First-principles data

r²SCAN run on tetragonal NiSc4N4H (I4/mmm, No. 139) finished: cell volume (20 atoms) = 212.6 Å³
EAM (force field) run on monoclinic Ni5Pt3Pd6Al2 (C2, No. 5) finished: cell volume = 439.3 Å³, number of formula units Z = 2
PBEsol+D3(BJ) run on orthorhombic CdHgSeTe (Pmm2, No. 25) finished: cell volume = 122.4 Å³, number of atoms in the cell = 4
PET-OMAD-S+D3(BJ) (machine-learned potential) run on La2P2SeS (Pnma) finished: cell volume = 543.1 Å³, number of atoms in the cell = 24, volume per atom = 22.63 Å³
r²SCAN run on orthorhombic NiPt2 (Pnma, No. 62) finished: cell volume = 168.0 Å³, number of atoms in the cell = 12, volume per atom = 14.00 Å³
PET-OMat-S (machine-learned potential) run on TiPd3 (I4/mmm) finished: cell volume (Z = 2) = 121.5 Å³
HSE06 run on MgAs2O6 (C2/m) finished: cell volume = 226.1 Å³, number of formula units Z = 2, volume per atom = 12.56 Å³
HSE06 run on tetragonal Nb2Au (P4/nmm, No. 129) finished: cell volume (6 atoms) = 105.9 Å³
HSE06+D3(BJ) run on monoclinic NbSn2S6 (C2/m, No. 12) finished: cell volume (Z = 2) = 376.4 Å³
HSE06 run on tetragonal In2PBi (I-42d, No. 122) finished: cell volume (16 atoms) = 500.6 Å³
r2SCAN+rVV10 run on trigonal ordered In0.25Ga0.75S (P3m1, No. 156) finished: cell volume (8 atoms) = 181.2 Å³, volume per atom = 22.65 Å³
PBEsol run on monoclinic Ti2Co3Ir2Pt (C2/m, No. 12) finished: cell volume = 205.4 Å³, number of atoms in the cell = 16, volume per atom = 12.84 Å³
r²SCAN run on CsLuF4 (Cmcm) finished: cell volume (24 atoms) = 509.5 Å³
OFR2 run on rhombohedral Ba2SSe (R3m, No. 160) finished: cell volume (hexagonal axes) = 400.3 Å³, number of formula units Z = 3
optB88-vdW run on tetragonal NbMoAl6 (P4/mmm, No. 123) finished: cell volume (Z = 1) = 124.8 Å³
PBE run on rhombohedral Cr3NiO6 (R3, No. 146) (remark: not the ground state) finished: cell volume (hexagonal axes, 30 atoms) = 293.8 Å³
r2SCAN+D3(BJ) run on Bi4SeSTe4 (Pm) finished: cell volume (10 atoms) = 327.8 Å³
PET-MAD-S 1.6 (machine-learned potential) run on cubic ZnCd3Te4 (P-43m, No. 215) finished: cell volume = 267.2 Å³, number of formula units Z = 1, volume per atom = 33.40 Å³
PBE run on beta-germanium nitride (P63/m, No. 176) finished: cell volume = 178.2 Å³, number of atoms in the cell = 14
r2SCAN+rVV10 run on tetragonal Ce4FeBi2 (I4/mmm, No. 139) finished: cell volume = 407.5 Å³, number of formula units Z = 2
GFN1-xTB (tight binding) run on rhombohedral Ga3Al2P4N (R3m, No. 160) finished: cell volume (hexagonal axes) = 609.9 Å³, number of formula units Z = 3
AM05 run on rhombohedral RbNaO (R-3m, No. 166) (remark: doubtful: it relaxed to a cell whose proportions differ from the given one's by over 8%) finished: cell volume (hexagonal axes) = 429.3 Å³, number of formula units Z = 6
r²SCAN run on trigonal LaAgCdSb2 (P3m1, No. 156) finished: cell volume (5 atoms) = 143.8 Å³, volume per atom = 28.76 Å³
HSE06 run on HfSnO3 (R3m) finished: cell volume (hexagonal axes, 15 atoms) = 215.9 Å³
r²SCAN run on hexagonal V4C3As (P63/mmc, No. 194) finished: cell volume (Z = 2) = 164.5 Å³
SevenNet-l3i5 (machine-learned potential) run on tetragonal Mo2Ag2Cu (I4mm, No. 107) finished: cell volume (10 atoms) = 154.4 Å³, volume per atom = 15.44 Å³
r2SCAN+D3(BJ) run on tetragonal GeP (I4mm) finished: cell volume (4 atoms) = 70.18 Å³, volume per atom = 17.55 Å³
r²SCAN run on orthorhombic MoFe14Ge (Cmmm, No. 65) finished: cell volume (Z = 2) = 385.6 Å³
PET-OMAD-S (machine-learned potential) run on tetragonal Ti2Cd (I4/mmm, No. 139) finished: cell volume = 105.6 Å³, number of atoms in the cell = 6, volume per atom = 17.59 Å³
r²SCAN run on ScInAl2N4 (P2/m) finished: cell volume = 81.09 Å³, number of atoms in the cell = 8, volume per atom = 10.14 Å³
r²SCAN run on tetragonal TlCuCd2Sb2Se6 (I-42m, No. 121) finished: cell volume (48 atoms) = 1369 Å³, volume per atom = 28.52 Å³
r2SCAN+rVV10 run on Ni(O2)2(SO4)2 (P-1) finished: cell volume = 194.6 Å³, number of formula units Z = 1, volume per atom = 12.97 Å³